Computed values

trigonal Cr2N (P-31m) / DFT (r2SCAN) / magnetic moment per formula unit 0.00 μB